Calculated properties

K3NaPu2O6 (space group C2/c) by r2SCAN meta-GGA -> magnetic moment 8.00 μB/formula unit
Rb2BiSe6 (space group R-3) by r2SCAN+rVV10 -> magnetic moment 0.00 μB/formula unit
CaScAu₂ intermetallic (space group Fm3̄m, #225) by r2SCAN+rVV10 -> magnetic moment 0.00 μB/formula unit
Li3Ni2Fe3O8 (space group P4332) by r2SCAN+U -> magnetic moment 15.00 μB/formula unit
potassium gold antimonide K₃Au₃Sb₂ (space group R3̄m, #166) by HSE06 hybrid DFT -> magnetic moment 0.00 μB/formula unit
Ni₃CoSn₃ intermetallic (space group Cm, #8) by DFT (PBEsol) (remark: another spin order may be lower) -> magnetic moment 1.48 μB/formula unit
BaBiSbSe₂ (space group Pm, #6) by r2SCAN meta-GGA -> magnetic moment 0.00 μB/formula unit
europium rhenium oxide EuRe₂O₈ (space group P3̄m1, #164) by r2SCAN+rVV10 -> magnetic moment 7.00 μB/formula unit
CeAu2In (space group Fm-3m) by DFT (PBEsol) -> magnetic moment 0.47 μB/formula unit
Gd2FeTe4 (space group Fd-3m) by r2SCAN meta-GGA (remark: the magnetic order is undecided) -> magnetic moment 18.00 μB/formula unit
Na₂MnBr₂Cl₂ (space group Pmm2, #25) by DFT (PBEsol) (remark: another spin order may be lower) -> magnetic moment 5.00 μB/formula unit
bismuth magnesium aluminum selenide BiMg₂AlSe₅ (space group P3m1, #156) by r2SCAN meta-GGA -> magnetic moment 0.00 μB/formula unit
SnGe (space group F-43m) by r2SCAN+rVV10 -> magnetic moment 0.00 μB/formula unit
PuSn₂ intermetallic (space group Cmmm, #65) by HSE06 hybrid DFT (remark: doubtful: it relaxed to a cell whose proportions differ from the given one's by over 8%) -> magnetic moment 0.00 μB/formula unit
LiHf3H8 (space group Pm-3m) by r2SCAN meta-GGA -> magnetic moment 0.00 μB/formula unit
W₂Co₃Pt₄ intermetallic (space group C2/m, #12) by DFT (PBEsol) -> magnetic moment 2.72 μB/formula unit
iron osmium fluoride FeOsF₆ (space group P1̄, #2) by r2SCAN+rVV10 -> magnetic moment 0.00 μB/formula unit
PtCo₃Pd intermetallic (space group Imm2, #44) by HSE06 hybrid DFT (remark: another spin order may be lower) -> magnetic moment 6.93 μB/formula unit
gallium oxide GaO (space group P6₃/mmc, #194) by HSE06 hybrid DFT -> magnetic moment 0.00 μB/formula unit
Fe₂MnPt intermetallic (space group Fm3̄m, #225) by WC (remark: another spin order may be lower) -> magnetic moment 9.45 μB/formula unit
ZnBe₄(CN₂)₅ (space group C2, #5) by r2SCANh -> magnetic moment 0.00 μB/formula unit
tin oxide Sn₂O₃ (space group R3̄, #148) by r2SCAN meta-GGA -> magnetic moment 0.00 μB/formula unit
hexagonal GdPdAl by HISS -> magnetic moment 7.40 μB/formula unit
lithium gold germanide LiAuGe (space group P6₃/mmc, #194) by DFT (PBEsol) -> magnetic moment 0.00 μB/formula unit